Calculations on an atomically thin sheet of MoSSe in Cm (layer number N = 1) with PET-OMat-S+D3(BJ) (machine-learned potential) yield a cleavage energy of 0.5 J/m2.
Calculations on an atomically thin sheet of 3R-molybdenum(IV) sulfide (3-layer slab) with PBE+D3(BJ) yield a cleavage energy of 0.6 J/m2.
With rev-vdW-DF2, we obtain for a sheet of rhombohedral GeSe in R3m (2 layers) a cleavage energy of 0.7 J/m2.
With PBE+D3(BJ), we obtain for an atomically thin sheet of antimony(III) selenide (Sb<sub>2</sub>Se<sub>3</sub>) in Pnma (layer number N = 1) a cleavage energy of 0.6 J/m2.
With rev-vdW-DF2, we obtain for an atomically thin sheet of CdCl2-type cobalt dichloride (3-layer slab) a cleavage energy of 0.2 J/m2.
Calculations on a sheet of AgP2BiSe6 in R-3 (4 layers) with PET-MAD-S 1.6+D3(BJ) (machine-learned potential) yield a cleavage energy of 0.3 J/m2.
With SevenNet-0+D3(BJ) (machine-learned potential), we obtain for an atomically thin sheet of MoSeTe in R3m (3-layer slab) a cleavage energy of 0.6 J/m2.
With r2SCAN+D3(BJ), we obtain for an atomically thin sheet of In<sub>3</sub>AlSe<sub>4</sub> in P1 (layer number N = 1) a cleavage energy of 0.3 J/m2.